Computed values

r²SCAN+rVV10 run on trigonal BiSbTe2 (P3m1) finished: mean net atomic charge of Bi from Bader analysis = 0.55 e, mean net atomic charge of Sb from Bader analysis = 0.38 e, mean net atomic charge of Te from Bader analysis = -0.47 e
r2SCAN meta-GGA run on Pu2ZnSi3 (Fmmm) finished: mean net atomic charge of Pu from Bader analysis = 1.28 e, mean net atomic charge of Zn from Bader analysis = -0.41 e, mean net atomic charge of Si from Bader analysis = -0.71 e
r2SCAN meta-GGA run on rhombohedral Ag6SnF12 (R-3) finished: mean net atomic charge of Ag from Bader analysis = 0.98 e, mean net atomic charge of Sn from Bader analysis = 2.82 e, mean net atomic charge of F from Bader analysis = -0.72 e
r2SCAN meta-GGA run on monoclinic LaPdSn2 (P2_1/m) finished: mean net atomic charge of La from Bader analysis = 1.52 e, mean net atomic charge of Pd from Bader analysis = -1.03 e, mean net atomic charge of Sn from Bader analysis = -0.25 e
r2SCAN meta-GGA run on triclinic AgPdO(PO4) (P-1) finished: mean net atomic charge of Ag from Bader analysis = 0.87 e, mean net atomic charge of Pd from Bader analysis = 1.54 e, mean net atomic charge of P from Bader analysis = 3.84 e, mean net atomic charge of O from Bader analysis = -1.25 e
r2SCAN meta-GGA run on triclinic lead pyrophosphate (P-1) finished: mean net atomic charge of Pb from Bader analysis = 1.55 e, mean net atomic charge of P from Bader analysis = 3.85 e, mean net atomic charge of O from Bader analysis = -1.54 e
r2SCAN meta-GGA run on orthorhombic BaAu3GaAl (Cmcm) finished: mean net atomic charge of Ba from Bader analysis = 1.42 e, mean net atomic charge of Au from Bader analysis = -1.26 e, mean net atomic charge of Ga from Bader analysis = 0.49 e, mean net atomic charge of Al from Bader analysis = 1.86 e
r2SCAN meta-GGA run on trigonal Ti3VIn2C2 (P3m1) finished: mean net atomic charge of Ti from Bader analysis = 1.47 e, mean net atomic charge of V from Bader analysis = 1.20 e, mean net atomic charge of In from Bader analysis = -0.75 e, mean net atomic charge of C from Bader analysis = -2.06 e
r2SCAN meta-GGA run on SrCa4Ir (Immm) finished: mean net atomic charge of Sr from Bader analysis = 0.74 e, mean net atomic charge of Ca from Bader analysis = 0.69 e, mean net atomic charge of Ir from Bader analysis = -3.52 e
r2SCAN meta-GGA run on triclinic La5Co3 (P-1) finished: mean net atomic charge of La from Bader analysis = 0.85 e, mean net atomic charge of Co from Bader analysis = -1.42 e
r2SCAN meta-GGA run on rhombohedral YNi12B6 (R-3m) finished: mean net atomic charge of Y from Bader analysis = 1.88 e, mean net atomic charge of Ni from Bader analysis = -0.02 e, mean net atomic charge of B from Bader analysis = -0.28 e
r2SCAN meta-GGA run on TiVRh6 (P4/mmm) finished: mean net atomic charge of Ti from Bader analysis = 1.56 e, mean net atomic charge of V from Bader analysis = 1.30 e, mean net atomic charge of Rh from Bader analysis = -0.48 e
r²SCAN+U run on tetragonal Rb4NpF10 (I4/m) finished: mean net atomic charge of Rb from Bader analysis = 0.92 e, mean net atomic charge of Np from Bader analysis = 3.17 e, mean net atomic charge of F from Bader analysis = -0.68 e
r2SCAN meta-GGA run on Ti4CuC2S (P-6m2) finished: mean net atomic charge of Ti from Bader analysis = 1.58 e, mean net atomic charge of Cu from Bader analysis = -0.97 e, mean net atomic charge of C from Bader analysis = -2.04 e, mean net atomic charge of S from Bader analysis = -1.29 e
r2SCAN meta-GGA run on tetragonal Ag2AuSnS4 (I-42m) finished: mean net atomic charge of Ag from Bader analysis = 0.47 e, mean net atomic charge of Au from Bader analysis = 0.27 e, mean net atomic charge of Sn from Bader analysis = 1.54 e, mean net atomic charge of S from Bader analysis = -0.68 e
r²SCAN+rVV10 run on CuAu2GeTe4 (I-4) finished: mean net atomic charge of Cu from Bader analysis = 0.19 e, mean net atomic charge of Au from Bader analysis = -0.27 e, mean net atomic charge of Ge from Bader analysis = 0.39 e, mean net atomic charge of Te from Bader analysis = -0.01 e
r²SCAN+U run on cubic Li2ZnMn3O8 (P2_13) finished: mean net atomic charge of Li from Bader analysis = 0.90 e, mean net atomic charge of Zn from Bader analysis = 1.38 e, mean net atomic charge of Mn from Bader analysis = 2.00 e, mean net atomic charge of O from Bader analysis = -1.15 e
r²SCAN+rVV10 run on cubic Fr2CuAsCl6 (Fm-3m) finished: mean net atomic charge of Fr from Bader analysis = 0.88 e, mean net atomic charge of Cu from Bader analysis = 0.78 e, mean net atomic charge of As from Bader analysis = 1.24 e, mean net atomic charge of Cl from Bader analysis = -0.63 e
r2SCAN meta-GGA run on Mn2Ni3Pt3 (Pmmm) finished: mean net atomic charge of Mn from Bader analysis = 0.95 e, mean net atomic charge of Ni from Bader analysis = 0.12 e, mean net atomic charge of Pt from Bader analysis = -0.75 e
r²SCAN+rVV10 run on Bi2SnSe4 (R-3m) finished: mean net atomic charge of Bi from Bader analysis = 1.08 e, mean net atomic charge of Sn from Bader analysis = 0.96 e, mean net atomic charge of Se from Bader analysis = -0.78 e
r2SCAN meta-GGA run on hexagonal Gd3NiPdAgIn3 (P-6) finished: mean net atomic charge of Gd from Bader analysis = 1.49 e, mean net atomic charge of Ni from Bader analysis = -0.83 e, mean net atomic charge of Pd from Bader analysis = -1.50 e, mean net atomic charge of Ag from Bader analysis = -1.17 e, mean net atomic charge of In from Bader analysis = -0.33 e
r²SCAN+rVV10 run on triclinic C24H20Cl2N4 (P-1) finished: mean net atomic charge of C from Bader analysis = 0.19 e, mean net atomic charge of H from Bader analysis = 0.05 e, mean net atomic charge of N from Bader analysis = -1.27 e, mean net atomic charge of Cl from Bader analysis = -0.23 e
r2SCAN meta-GGA run on Yb(SeO3)F (P21/c) finished: mean net atomic charge of Yb from Bader analysis = 2.28 e, mean net atomic charge of Se from Bader analysis = 2.12 e, mean net atomic charge of O from Bader analysis = -1.20 e, mean net atomic charge of F from Bader analysis = -0.79 e
r²SCAN+rVV10 run on BaEuZnTe3 (Cmcm) finished: mean net atomic charge of Ba from Bader analysis = 1.42 e, mean net atomic charge of Eu from Bader analysis = 1.40 e, mean net atomic charge of Zn from Bader analysis = 0.50 e, mean net atomic charge of Te from Bader analysis = -1.11 e
r2SCAN meta-GGA run on orthorhombic CaCrNb2N4 (Cmcm) finished: mean net atomic charge of Ca from Bader analysis = 1.47 e, mean net atomic charge of Cr from Bader analysis = 1.29 e, mean net atomic charge of Nb from Bader analysis = 1.96 e, mean net atomic charge of N from Bader analysis = -1.67 e
r²SCAN+rVV10 run on monoclinic C7H6O2S5 (P2_1) finished: mean net atomic charge of C from Bader analysis = 0.08 e, mean net atomic charge of H from Bader analysis = 0.08 e, mean net atomic charge of O from Bader analysis = -1.10 e, mean net atomic charge of S from Bader analysis = 0.24 e
r2SCAN meta-GGA run on orthorhombic Ni2CoSe4 (Imma) finished: mean net atomic charge of Ni from Bader analysis = 0.43 e, mean net atomic charge of Co from Bader analysis = 0.56 e, mean net atomic charge of Se from Bader analysis = -0.36 e
r²SCAN+rVV10 run on monoclinic Cs2La2PaS6 (C2/m) finished: mean net atomic charge of Cs from Bader analysis = 0.82 e, mean net atomic charge of La from Bader analysis = 1.92 e, mean net atomic charge of Pa from Bader analysis = 2.25 e, mean net atomic charge of S from Bader analysis = -1.29 e
r2SCAN meta-GGA run on Hf3O (R32) finished: mean net atomic charge of Hf from Bader analysis = 0.50 e, mean net atomic charge of O from Bader analysis = -1.51 e
r²SCAN+rVV10 run on C12H18N4 (P21/c) finished: mean net atomic charge of C from Bader analysis = 0.21 e, mean net atomic charge of H from Bader analysis = 0.05 e, mean net atomic charge of N from Bader analysis = -0.83 e
r2SCAN meta-GGA run on tetragonal TaSn2 (I4/mcm) finished: mean net atomic charge of Ta from Bader analysis = 0.58 e, mean net atomic charge of Sn from Bader analysis = -0.29 e
r²SCAN+rVV10 run on triclinic C13H18BrNO2 (P-1) finished: mean net atomic charge of C from Bader analysis = 0.13 e, mean net atomic charge of H from Bader analysis = 0.12 e, mean net atomic charge of O from Bader analysis = -1.28 e, mean net atomic charge of N from Bader analysis = -1.20 e, mean net atomic charge of Br from Bader analysis = -0.09 e